* CaMgZnSi2 (I-4m2): mBEEF cell volume 196.5 Å³, number of formula units Z 2